{"formula": "Na5C2H3Cl5", "sg": "P2/m", "xc": "a learned potential, harmonic, on a structure that the potential relaxed and DFT didn't", "MLIP ratio of the top to the bottom of the first phonon gap (1 if gapless)": 1.01, "ZPE (MLIP) [meV atom⁻¹]": 102.9, "S_vib (298 K, MLIP) [J/(mol K)]": 368}
{"formula": "Mg2CoMoO6", "sg": "R3", "xc": "PBEsol, harmonic", "ratio of upper to lower edge frequency of the lowest phonon band gap (PBEsol, 1 if no gap)": 1.03, "ZPE (PBEsol) [meV atom⁻¹]": 65.8, "PBEsol vibrational entropy S_vib at 298 K [J/(mol K)]": 179}